DFT results

## La1 O6 Rh1 Te1 in P-31c
DFT-r2SCAN results
band gap pressure coefficient: 21.1 meV/GPa
computed volume deformation potential of the band gap aV: -3.06 eV
computed volume deformation potential of the minimum direct band gap: -2.99 eV
inverse volume compressibility: 145 GPa